Computed values

1. monoclinic Rb<sub>6</sub>BrCl<sub>2</sub>F<sub>3</sub> in C2/m, monoclinic: r2SCAN+rVV10 volume of the conventional unit cell 679.4 Å³, number of atoms in the cell 24
2. cubic Ca<sub>3</sub>Cr<sub>2</sub>Si<sub>3</sub>O<sub>12</sub> in Ia-3d, cubic: optB86b-vdW volume of the conventional unit cell 1738 Å³, number of formula units Z 8, volume per atom 10.86 Å³
3. orthorhombic ScAgTe<sub>2</sub>O<sub>8</sub> in Cmmm, orthorhombic: DFT (r2SCAN) volume of the conventional unit cell (Z = 2) 302.3 Å³
4. tetragonal RbBaMn<sub>4</sub>As<sub>4</sub> in P4/mmm, tetragonal: DFT (r2SCAN) volume of the conventional unit cell (Z = 1) 240.3 Å³